Simulation summary

Sr3GeO5 in P4/ncc was studied in r2SCAN+U, at the ground state's structure, where its estimated depth of the Ce³⁺ 5d level below the conduction band edge equals 0.36 eV. SrCa2AlO4F in I4/mcm was studied in PBEsol, at the ground state's structure, where its estimated depth of the Ce³⁺ 5d level below the conduction band edge equals 1.17 eV.